Computed values

Q: What does r²SCAN give for AlGeTa (#63)?
A: The magnetic moment is 0.00 μB per formula unit.

Q: What does r²SCAN give for CCe₂N₂O₂ (#164)?
A: The total magnetic moment is 0.00 μB/formula unit.

Q: What does HISS give for Co₂Sc (#227)?
A: The magnetic moment is 2.01 μB/formula unit.

Task: estimate the r2SCAN+rVV10 result for Ni₅Rh₆ (#2).
Answer: net moment 8.02 μB/formula unit